Q: What does r2SCAN give for MgRhB (#62)?
A: The shear modulus is 73 GPa and the Young's modulus is 189 GPa.